Calculated properties

triclinic Y3CuO6 (space group P-1, #2) | the RPA on the bulk modulus (on r²SCAN's orbitals) | bulk modulus by the RPA 147 GPa